{"compound": "Al5P3Sb2", "space_group": "I-4m2", "method": "BEEF-vdW", "cell volume V [Å³]": 486.6, "number of formula units Z": 2}
{"compound": "YSi", "space_group": "Cmcm", "method": "r2SCAN meta-GGA", "unit cell volume (Z = 8) [Å³]": 349.0, "volume per atom [Å³]": 21.81}
{"compound": "Cd2Hg6S5Se3", "space_group": "P3m1", "method": "GGA-PBEsol", "cell volume [Å³]": 425.8, "number of formula units Z": 1}
{"compound": "WAgPtNi", "space_group": "I-4m2", "method": "PET-OMat-S (machine-learned potential)", "unit cell volume [Å³]": 117.7, "number of formula units Z": 2, "volume per atom [Å³]": 14.71}